r2SCAN run on Pt3Rh (#139) finished: relative change in magnetic moment per unit volumetric strain, (dM/M)/(dV/V) = 4.58, bulk modulus B = 255 GPa
r2SCAN run on ZnCu2La5 (#140) finished: relative change in magnetic moment per unit volumetric strain, (dM/M)/(dV/V) = 3.93, bulk modulus B = 38.6 GPa
r2SCAN run on ZnCo4Ta (#216) finished: relative change in magnetic moment per unit volumetric strain, (dM/M)/(dV/V) = 1.54, bulk modulus B = 196 GPa
r2SCAN run on Fe3CoAl4 (P4/mmm) finished: relative change in magnetic moment per unit volumetric strain, (dM/M)/(dV/V) = 1.51, bulk modulus B = 144 GPa
r2SCAN run on Co6WV (#187) finished: relative change in magnetic moment per unit volumetric strain, (dM/M)/(dV/V) = 2.72, bulk modulus B = 256 GPa
r2SCAN run on Zn3VZr4 (#123) finished: relative change in magnetic moment per unit volumetric strain, (dM/M)/(dV/V) = 0.82, bulk modulus B = 112 GPa
r2SCAN run on InIrNiZr (#216) finished: relative change in magnetic moment per unit volumetric strain, (dM/M)/(dV/V) = 1.18, bulk modulus B = 178 GPa
r2SCAN+rVV10 run on NbZr2Te6 (#12) finished: relative change in magnetic moment per unit volumetric strain, (dM/M)/(dV/V) = 2.23, bulk modulus B = 26.3 GPa
r2SCAN run on SrCa3Ru4O12 (Pm) finished: relative change in magnetic moment per unit volumetric strain, (dM/M)/(dV/V) = 0.05, bulk modulus B = 193 GPa
r2SCAN run on Ti4FeCoS8 (#2) finished: relative change in magnetic moment per unit volumetric strain, (dM/M)/(dV/V) = 2.27, bulk modulus B = 74.5 GPa
r2SCAN run on Mn4Sb3As (#187) finished: relative change in magnetic moment per unit volumetric strain, (dM/M)/(dV/V) = 0.76, bulk modulus B = 51.4 GPa
r2SCAN run on BiGa2Sc8 (#12) finished: relative change in magnetic moment per unit volumetric strain, (dM/M)/(dV/V) = 0.67, bulk modulus B = 65.9 GPa